Zr(C2O4)(OH)2 (space group C2/c)
functional: r²SCAN
isochoric heat capacity CV at T = 50 K: 21 J/(mol K)
isochoric heat capacity CV at T = 100 K: 57 J/(mol K)
isochoric heat capacity CV at T = 200 K: 114 J/(mol K)
isochoric heat capacity CV at T = 298 K: 152 J/(mol K)
isochoric heat capacity CV at T = 600 K: 210 J/(mol K)
isochoric heat capacity CV at T = 1000 K: 239 J/(mol K)

Ni2SnSb (space group P-6m2)
functional: r²SCAN
energy above hull (E_hull): 0.0 meV per atom
cohesive energy per atom: 4.03 eV/atom
total density of states (TDOS) at EF: 0.49 per eV per atom
unrenormalised electronic heat capacity coefficient: 4.60 mJ/(mol K²)
mass per unit volume: 8.74 g/cm3
formation enthalpy with spin-orbit coupling: -0.252 eV/atom

half-Heusler ScPdSb (space group F-43m)
functional: r²SCAN
isochoric heat capacity CV at T = 50 K: 21.3 J/(mol K)
isochoric heat capacity CV at T = 100 K: 49.2 J/(mol K)
isochoric heat capacity CV at T = 200 K: 66.6 J/(mol K)
isochoric heat capacity CV at T = 298 K: 70.8 J/(mol K)
isochoric heat capacity CV at T = 600 K: 73.8 J/(mol K)
isochoric heat capacity CV at T = 1000 K: 74.4 J/(mol K)

V12AlGaN2 (space group R-3)
functional: PBEsol+DMFT
electronic specific-heat coefficient γ: 47.39 mJ/(mol K²)